Calculated properties

Within DFT (r2SCAN), Hf$_{3}$GeC$_{2}$ in P6$_{3}$/mmc is found to have a net moment per formula unit of 0.00 μB.
Within r2SCAN+rVV10, KUSe$_{4}$ in C2/m is found to have a net moment per formula unit of 0.00 μB.
Within hybrid DFT (HSE06), NaScO$_{2}$ in Fd-3m is found to have a net moment per formula unit of 0.00 μB.
Within r2SCAN+rVV10, Mg$_{4}$AuIn$_{2}$ in I4/mmm is found to have a net moment per formula unit of 0.00 μB.
Within DFT (r2SCAN), FePd$_{4}$ in I4/m is found to have a net moment per formula unit of 4.58 μB.
Within DFT (r2SCAN), Y8ThN6 in R-3 is found to have a net moment per formula unit of 0.00 μB.
Within DFT (r2SCAN), TlFeGaF$_{6}$ in P4$_{2}$nm (remark: another spin order may be lower) is found to have a net moment per formula unit of 4.00 μB.
Within DFT (PBEsol), NaTa$_{3}$N$_{5}$ in Cmcm is found to have a net moment per formula unit of 0.00 μB.
ReFeCo in P3m1 was studied in DFT (PBEsol) (remark: another spin order may be lower), where its net moment per formula unit equals 2.93 μB.
Within DFT (PBEsol), manganese monogermanide (MnGe) in P6/mmm is found to have a net moment per formula unit of 1.80 μB.
Within hybrid DFT (HSE06), trivanadium tetrasulfide (V$_{3}$S$_{4}$) in C2/m (remark: not the ground state) is found to have a net moment per formula unit of 2.07 μB.
arsenolite (tetraarsenic hexoxide) was studied in r2SCAN+rVV10, where its net moment per formula unit equals 0.00 μB.
Within DFT (PBE), La$_{2}$CoAlO$_{6}$ in P4/mmm (remark: another spin order may be lower) is found to have a net moment per formula unit of 1.14 μB.
Within r2SCAN+U+rVV10, Cs3MnCl7 in P4/mbm is found to have a net moment per formula unit of 3.00 μB.
Within DFT (PBE), MnNiP in Pnma (remark: other calculations of this phase find no net moment) is found to have a net moment per formula unit of 2.2 μB.
Ru$_{4}$Co$_{3}$Au$_{2}$ in Fmm2 was studied in DFT (PBEsol) (remark: not the ground state), where its net moment per formula unit equals 3.32 μB.
titania (TiO$_{2}$) in Pn-3m was studied in r2SCAN+rVV10, where its net moment per formula unit equals 0.00 μB.
Within DFT (r2SCAN), La$_{3}$Cu$_{2}$Sn$_{7}$ in Cmmm is found to have a net moment per formula unit of 0.00 μB.
LuBN2 in I-42d was studied in DFT (r2SCAN), where its net moment per formula unit equals 0.00 μB.
Within DFT (PBEsol), Pt$_{2}$AlGe in P2$_{1}$/c is found to have a net moment per formula unit of 0.00 μB.
Within DFT (r2SCAN), K$_{2}$Zn(SO$_{4}$)$_{2}$·6H$_{2}$O Tutton salt is found to have a net moment per formula unit of 0.00 μB.
Within rev-vdW-DF2, magnesium tungsten oxide (MgWO$_{4}$) in F-43m is found to have a net moment per formula unit of 0.00 μB.
Sc5Zn2Te in I4/mcm was studied in DFT (r2SCAN), where its net moment per formula unit equals 1.46 μB.
NaLiS in P4/nmm was studied in DFT (r2SCAN), where its net moment per formula unit equals 0.00 μB.
Within DFT (r2SCAN), Zn$_{2}$(NH$_{2}$)Cl$_{3}$ in C2 is found to have a net moment per formula unit of 0.00 μB.
rock salt silver(I) bromide in Fm-3m was studied in hybrid DFT (HSE06), where its net moment per formula unit equals 0.00 μB.
Within hybrid DFT (HSE06), BaSrAlTaO$_{6}$ in F-43m is found to have a net moment per formula unit of 0.00 μB.
Sr2RuPbO6 in I4/m was studied in DFT (PBE) (remark: another spin order may be lower), where its net moment per formula unit equals 2.33 μB.
Within DFT (r2SCAN), Rh$_{4}$Pt$_{2}$BeAl$_{6}$ in R-3m is found to have a net moment per formula unit of 0.00 μB.
Within DFT (r2SCAN), K$_{2}$Cd(SeO$_{4}$)$_{2}$·2H$_{2}$O in P-1 is found to have a net moment per formula unit of 0.00 μB.
Within DFT (PBEsol), MnAl$_{2}$ in P4/mmm (remark: other calculations of this phase find no net moment) is found to have a net moment per formula unit of 1.16 μB.
Within DFT (PBE), RuAg$_{2}$ in Fm-3m (remark: another spin order may be lower) is found to have a net moment per formula unit of 1.90 μB.